DFT results

TmNaSe2 (R-3m) / MACE-MPA-0 (machine-learned potential) / volume of the conventional unit cell (hexagonal axes, 12 atoms): 306.0 Å³
Sc4Pd5Ag (P4/mmm) / PET-OMat-S (machine-learned potential) / volume of the conventional unit cell: 178.0 Å³ / number of formula units Z: 1
Ge3As2P (C2/m) / r2SCAN+rVV10 / volume of the conventional unit cell (Z = 4): 548.4 Å³
RuPt3 (P4/mmm) / hybrid DFT (HSE06) / volume of the conventional unit cell (Z = 1): 58.50 Å³
C2HCl5 (Pnma) / rVV10 / volume of the conventional unit cell (Z = 4): 658.3 Å³
Zn2HgMg2O5 (R3m) / PW91 / volume of the conventional unit cell (hexagonal axes): 400.7 Å³ / number of atoms in the cell: 30
In4AlAsSb4 (R3m) / DFT-PBE / volume of the conventional unit cell (hexagonal axes): 1014 Å³ / number of formula units Z: 3 / volume per atom: 33.79 Å³
InScTe2H2 (Pmm2) / DFT-PBEsol / volume of the conventional unit cell (6 atoms): 112.2 Å³ / volume per atom: 18.70 Å³
KCo2S2 (I4/mmm) / HSEsol / volume of the conventional unit cell: 186.0 Å³ / number of formula units Z: 2
antiperovskite La3CSn / PET-MAD-S 1.6 (machine-learned potential) / volume of the conventional unit cell (Z = 1): 138.7 Å³
Ta3Sr2O9 (P4/mbm) / DFT (r2SCAN) / volume of the conventional unit cell (Z = 2): 377.4 Å³
MoWSe2Te2 (P3m1) / r2SCAN+D3(BJ) / volume of the conventional unit cell: 137.3 Å³ / number of formula units Z: 1
pyrite-type PtP2 (Pa-3) / DFT-PBEsol / volume of the conventional unit cell: 184.7 Å³ / number of formula units Z: 4 / volume per atom: 15.39 Å³
AgIr2Mg6 (P-3m1) / SevenNet-0 (machine-learned potential) / volume of the conventional unit cell (9 atoms): 156.2 Å³
BiPd5Ca2 (I4mm) / DFT (r2SCAN) / volume of the conventional unit cell: 302.9 Å³ / number of atoms in the cell: 16
PbCd3Se4 (Pm-3m) / DFT (r2SCAN) / volume of the conventional unit cell: 196.8 Å³ / number of atoms in the cell: 8
BaPaO3 (Pm-3m) / r2SCAN+rVV10 / volume of the conventional unit cell: 89.60 Å³ / number of formula units Z: 1
IrHfSi (Pnma) / DFT-PBEsol / volume of the conventional unit cell: 185.9 Å³ / number of formula units Z: 4
TiCu2K2S4 (P42/mcm) / HSEsol / volume of the conventional unit cell: 385.9 Å³ / number of atoms in the cell: 18 / volume per atom: 21.44 Å³
Mg3La3Pt2Ni (P-62m) / DFT-PBEsol / volume of the conventional unit cell (9 atoms): 201.2 Å³ / volume per atom: 22.36 Å³
GaHg2NaO4 (I-42m) / MACE-MPA-0+D3(BJ) (machine-learned potential) / volume of the conventional unit cell: 250.2 Å³ / number of formula units Z: 2
Ag4O3 (I41/amd) / DFT-PBEsol / volume of the conventional unit cell: 442.7 Å³ / number of atoms in the cell: 28
Al2InAs3 (P3m1) / DFT (r2SCAN) / volume of the conventional unit cell (6 atoms): 147.9 Å³
Pt3IrGeSi3 (Pm) / SevenNet-0 (machine-learned potential) / volume of the conventional unit cell (Z = 1): 124.6 Å³